When unstrained SrHfO3 (cubic perovskite, Pm-3m) is measured, the band gap is 6.1 eV.
Q: What does HISS give for tetragonal perovskite SrHfO3 (+4.5% isotropic strain within the (100) plane)?
A: The calculated Eg is 5.95 eV.